Simulation summary

Calculations on PdSrBaO2Se (#139) with PBEsol yield a cell volume (24 atoms) of 466.8 Å³.
Calculations on OsLaGe3 (#107) with PBEsol yield a volume of the unit cell (Z = 2) of 197.1 Å³ and a volume per atom of 19.71 Å³.
Calculations on SrPd2Sn2 (C2/m) with HSEsol yield a unit cell volume of 231.8 Å³ and a number of atoms in the cell of 10.
With r²SCAN, we obtain for In4PdSr (#11) a unit cell volume of 296.4 Å³ and a number of formula units Z of 2.
Calculations on CuAgB2Se4 (#82) with HSEsol yield a unit cell volume (Z = 2) of 280.8 Å³.
Calculations on AlCuRuNb (#216) with PBEsol yield a conventional cell volume of 227.5 Å³ and a number of formula units Z of 4.
Calculations on CaAs2P (#2) with r²SCAN+rVV10 yield a unit cell volume (8 atoms) of 176.2 Å³ and a volume per atom of 22.03 Å³.
Calculations on VTbO4 (#141) with PBEsol yield a volume of the conventional unit cell of 318.7 Å³, a number of formula units Z of 4 and a volume per atom of 13.28 Å³.
With vdW-DF3-opt2, we obtain for ReTa (#221) a unit cell volume (2 atoms) of 32.23 Å³.
With LDA, we obtain for ScPtCu4 (F-43m) a cell volume V of 306.0 Å³ and a number of formula units Z of 4.
Calculations on BaHfN2 (P4/nmm) with PBEsol yield a conventional cell volume (8 atoms) of 139.6 Å³ and a volume per atom of 17.45 Å³.
Calculations on ordered Zr0.5Ti0.5N (#51) with SevenNet-0 (machine-learned potential) yield a cell volume (8 atoms) of 89.00 Å³.